Simulation summary

According to r2SCAN+rVV10, TlOs2O2Br4 in Cmmm, orthorhombic has an incompressibility of 56 GPa.
At the SevenNet-l3i5 (machine-learned potential) level, Si3C2Ge in Cm, monoclinic shows an incompressibility of 113 GPa.
According to r²SCAN, FePd4Zn in P4/mmm, tetragonal has an incompressibility of 170 GPa.
At the r²SCAN level, Li3PO4 in Pnma, orthorhombic shows an incompressibility of 76 GPa.